Simulation summary

crystal & space group & functional & result \\
\hline
KHgIn3 & No. 107 & DFT (r2SCAN) & dNN(Hg–In) 2.81 Å; dNN(K–Hg) 3.63 Å \\
Cs2GaTiI6 & No. 71 & r2SCAN+U+rVV10 & dNN(Ti–I) 2.82 Å; dNN(Ga–I) 3.08 Å; dNN(Cs–I) 4.17 Å \\
pseudocubic CdIn2Se4 & - & r2SCAN+rVV10 & dNN(In–Se) 2.60 Å; dNN(Cd–Se) 2.64 Å \\
Bi6Ti3WO18 & No. 1 & DFT (r2SCAN) & dNN(Ti–O) 1.76 Å; dNN(W–O) 1.82 Å; dNN(Bi–O) 2.18 Å \\